Computed values

1. VCuP2S6 [P1]: spin-polarised G0W0@HSE06 (with r²SCAN+U's spin-orbit coupling added) energy separation between spin-up and spin-down conduction band minima from one-shot GW on HSE06 with spin-orbit interaction 0.86 eV, E_g (HSE06+G0W0+SOC) 2.07 eV, offset of the lowest unoccupied d level above the conduction band edge from HSE06-based G₀W₀ including spin-orbit coupling 0.00 eV
2. Ge2VO6 [C2/c]: spin-polarised G0W0@HSE06 (with r²SCAN+U's spin-orbit coupling added) energy separation between spin-up and spin-down conduction band minima from one-shot GW on HSE06 with spin-orbit interaction 0.51 eV, E_g (HSE06+G0W0+SOC) 3.42 eV, offset of the lowest unoccupied d level above the conduction band edge from HSE06-based G₀W₀ including spin-orbit coupling 0.00 eV